First-principles data

V4Cr2Ga (space group R-3m) by r2SCAN meta-GGA -> mean Bader charge (V) 0.32 e, mean Bader charge (Cr) -0.19 e, mean Bader charge (Ga) -0.92 e
LaSn2Bi2 (space group Cmcm) by r2SCAN+rVV10 -> mean Bader charge (La) 1.41 e, mean Bader charge (Sn) -0.11 e, mean Bader charge (Bi) -0.59 e
Ni2CoGe (space group P4/mmm) by r2SCAN meta-GGA -> mean Bader charge (Ni) -0.13 e, mean Bader charge (Co) 0.15 e, mean Bader charge (Ge) 0.12 e
BaEuCu2S2F2 (space group P4mm) by r2SCAN meta-GGA -> mean Bader charge (Ba) 1.56 e, mean Bader charge (Eu) 1.60 e, mean Bader charge (Cu) 0.42 e, mean Bader charge (S) -1.16 e, mean Bader charge (F) -0.84 e
LiTlCdTe2 (space group C2/m) by r2SCAN+rVV10 -> mean Bader charge (Li) 0.88 e, mean Bader charge (Tl) 0.51 e, mean Bader charge (Cd) 0.54 e, mean Bader charge (Te) -0.96 e
Zr4Zn2In5 (space group P2/m) by r2SCAN meta-GGA -> mean Bader charge (Zr) 1.11 e, mean Bader charge (Zn) -0.77 e, mean Bader charge (In) -0.58 e
Sr2Ir4GeSb3 (space group P-4m2) by r2SCAN meta-GGA -> mean Bader charge (Sr) 1.41 e, mean Bader charge (Ir) -1.06 e, mean Bader charge (Ge) 0.28 e, mean Bader charge (Sb) 0.37 e
Fr6H5F (space group C2/m) by r2SCAN+rVV10 -> mean Bader charge (Fr) 0.78 e, mean Bader charge (H) -0.76 e, mean Bader charge (F) -0.90 e
NaAgAl2S4 (space group I-42m) by r2SCAN meta-GGA -> mean Bader charge (Na) 0.85 e, mean Bader charge (Ag) 0.41 e, mean Bader charge (Al) 2.34 e, mean Bader charge (S) -1.49 e
Pd2MnSi (space group Cmcm) by r2SCAN meta-GGA -> mean Bader charge (Pd) -0.73 e, mean Bader charge (Mn) 0.90 e, mean Bader charge (Si) 0.56 e
NaCu2AmF8 (space group I422) by r2SCAN+U -> mean Bader charge (Na) 0.92 e, mean Bader charge (Cu) 1.41 e, mean Bader charge (Am) 2.36 e, mean Bader charge (F) -0.76 e
Ag2Zn2Sn (space group P4/mbm) by r2SCAN meta-GGA -> mean Bader charge (Ag) -0.26 e, mean Bader charge (Zn) 0.16 e, mean Bader charge (Sn) 0.19 e